Simulation summary

gallium vanadium oxide (GaVO₄) in C2/m, missing Ga atom, in the growth limit that most favours this defect / r2SCAN with HSE06 band edges (remark: further charges may be stable) / formation energy with Fermi level in mid gap 3.84 eV
magnesium oxide (MgO), Cr interstitial, in the growth limit that most favours this defect / r2SCAN with HSE06 band edges / formation energy with Fermi level in mid gap 8.49 eV
Se1 Te3 Zn4 in P4̄3m, missing Te atom, in the growth limit that most favours this defect / r2SCAN+rVV10 with HSE06 band edges / formation energy with Fermi level in mid gap 2.42 eV
spinel Si₃N₄, Cr replacing Si, Wyckoff position 8a at (0.12, 0.12, 0.12), chemical potentials most favourable to the defect / r2SCAN with HSE06 band edges / formation energy with Fermi level in mid gap 2.18 eV
silver tantalum sulfide (Ag₃TaS₄) in P4̄3m, Ti replacing Ta, in the growth limit that most favours this defect / r2SCAN+rVV10 with HSE06 band edges (remark: further charges may be stable) / formation energy with Fermi level in mid gap 0.14 eV
SrGaAlS4 in P4/nbm, Mg on Ga's site, in the growth that favours it most / r2SCAN with HSE06 band edges (remark: further charges may be stable) / formation energy with Fermi level in mid gap 0.26 eV
cadmium zinc sulfide (CdZn₂S₃) in Cc, missing Cd atom, in the growth limit that most favours this defect / r2SCAN with HSE06 band edges / formation energy with Fermi level in mid gap 1.66 eV
GaF3 in R-3c, Ge on Ga's site, in the growth that favours it most / r2SCAN with HSE06 band edges / formation energy with Fermi level in mid gap -1.34 eV
magnesium zinc sulfide (Mg₂ZnS₃) in Cc, missing Mg atom, Wyckoff position 4a at (0, 0.08, 0), chemical potentials most favourable to the defect / r2SCAN with HSE06 band edges (remark: further charges may be stable) / formation energy with Fermi level in mid gap 1.81 eV
Ca(OH)Cl in P63mc, interstitial Cl, in the growth that favours it most / r2SCAN with HSE06 band edges / formation energy with Fermi level in mid gap 1.73 eV
cesium dysprosium sulfide (CsDyS₄) in P4/nbm, Cl replacing S, in the growth limit that most favours this defect / r2SCAN+rVV10 with HSE06 band edges / formation energy with Fermi level in mid gap 1.60 eV
hexagonal La2O3 in P-3m1, interstitial Li, in the growth that favours it most / r2SCAN with HSE06 band edges (remark: further charges may be stable) / formation energy with Fermi level in mid gap -0.08 eV
alpha-quartz SiO2 in P3221, As on O's site, in the growth that favours it most / r2SCAN with HSE06 band edges (remark: further charges may be stable) / formation energy with Fermi level in mid gap 2.88 eV
MgHg2Te3 in Cmc21, Hg vacancy, in the growth that favours it most / r2SCAN+rVV10 with HSE06 band edges / formation energy with Fermi level in mid gap 1.17 eV
Ca2 Ge1 Mg2 Si1 in P4mm, missing Ge atom, in the growth limit that most favours this defect / r2SCAN with HSE06 band edges (remark: further charges may be stable) / formation energy with Fermi level in mid gap 1.31 eV
Al1 N1 O1 Zn1 in Pmc2₁, Ni replacing Zn, at the chemical potentials of the host's decomposition phases / r2SCAN with HSE06 band edges (remark: further charges may be stable) / formation energy with Fermi level in mid gap 2.66 eV
27R-SiC in R3m, N replacing C, Wyckoff position 3a at (0, 0, 0.47), chemical potentials most favourable to the defect / r2SCAN with HSE06 band edges / formation energy with Fermi level in mid gap 0.20 eV
kesterite Ag₂ZnGeSe₄, missing Zn atom, in the growth limit that most favours this defect / r2SCAN with HSE06 band edges (remark: further charges may be stable) / formation energy with Fermi level in mid gap 0.71 eV
Ge2 N6 Sr5 in C2/c, missing Sr atom, Wyckoff site 8f, x = 0.16, y = 0.41, z = 0.72, chemical potentials fixed by the decomposition phases / r2SCAN with HSE06 band edges (remark: further charges may be stable) / formation energy with Fermi level in mid gap 3.32 eV
Cu1 Ga1 Se1 Te1 in Cc, N replacing Te, in the growth limit that most favours this defect / r2SCAN+rVV10 with HSE06 band edges / formation energy with Fermi level in mid gap 2.01 eV
strontium gallium arsenide (SrGa₂As₂) in P2/m, N replacing As, Wyckoff 2n, x = 0.24, y = 0.5, z = 0.02, optimum growth conditions for this defect to form / r2SCAN with HSE06 band edges / formation energy with Fermi level in mid gap 1.71 eV
orthorhombic ZnAs, Se replacing As, in the growth limit that most favours this defect / r2SCAN with HSE06 band edges / formation energy with Fermi level in mid gap 1.34 eV
wolframite-type InVO₄ in P2/c, Co replacing In, in the growth limit that most favours this defect / r2SCAN with HSE06 band edges (remark: further charges may be stable) / formation energy with Fermi level in mid gap 0.96 eV
tantalum palladium sulfide (Ta₂PdS₆) in C2/m, Pd-on-Ta antisite, in the growth limit that most favours this defect / r2SCAN+rVV10 with HSE06 band edges / formation energy with Fermi level in mid gap 1.85 eV